{"formula": "SrAsSe2F", "sg": "P4/nmm", "xc": "r2SCAN+rVV10 shifted to the HSE06 gap", "maximum theoretical PV efficiency for a 0.5-micrometer-thick absorber (direct absorption only) [%]": 15.2}